[PBEsol] 4H-Ge: unit-cell volume (8 atoms) = 183.7 Å³
[r2SCAN] LiP in P21/c: cell volume V = 250.6 Å³, number of formula units Z = 8
[PBEsol] Au4LaY in P4/mmm: volume of the conventional unit cell = 129.0 Å³, number of atoms in the cell = 6
[optB88-vdW] C4NbTaTi2 in P4/mmm: conventional cell volume = 85.70 Å³, number of atoms in the cell = 8
[r2SCAN] AsBa3Be3H3P2 in R3: cell volume V (hexagonal axes, Z = 3) = 640.0 Å³
[SevenNet-0 (machine-learned potential)] In2Sr in Imma: unit cell volume (12 atoms) = 367.4 Å³
[r2SCAN] SrNi4P2 in P42/mnm: cell volume = 189.0 Å³, number of formula units Z = 2, volume per atom = 13.50 Å³
[optB88-vdW] Rh in Fm-3m: unit cell volume = 56.13 Å³, number of atoms in the cell = 4
[PBE+U] Al2Co6Eu3 in Im-3m: conventional cell volume = 750.2 Å³, number of formula units Z = 4, volume per atom = 17.05 Å³
[r2SCAN] Ir2Mo5Ti in P-4m2: volume of the conventional unit cell (8 atoms) = 122.5 Å³
[PBEsol] MoGeNi in I4mm: unit cell volume = 79.11 Å³, number of formula units Z = 2, volume per atom = 13.18 Å³
[r2SCAN] SrScBS4 in P21/m: unit cell volume = 278.9 Å³, number of formula units Z = 2, volume per atom = 19.92 Å³